hexagonal BiInMg14 (space group No. 187)
functional: r²SCAN
formation energy per atom: -0.04 eV per atom

tetragonal CaSe4SiTl2 (space group No. 121)
functional: BEEF-vdW
formation energy per atom: -0.84 eV per atom

tetragonal BrIn5Te4 (space group No. 139)
functional: r²SCAN
formation energy per atom: -0.43 eV per atom

CaBe2Ge2-type As2Ni2Sm
functional: r²SCAN
formation energy per atom: -0.89 eV per atom

monoclinic Ba2O15P5Rb (space group No. 7)
functional: r²SCAN
formation energy per atom: -2.63 eV per atom

triclinic Cr2GeO11Ti3 (space group No. 2)
functional: r2SCAN+U
formation energy per atom: -2.76 eV per atom

tetragonal GaIrSr (space group No. 129)
functional: r²SCAN
formation energy per atom: -0.61 eV per atom

Ca2LaIn9 (space group I4/mmm), I4/mmm order with 67% unlike pairs
functional: HSE
remark: doubtful: it includes the strain energy of another functional's geometry
formation energy per atom: -0.41 eV per atom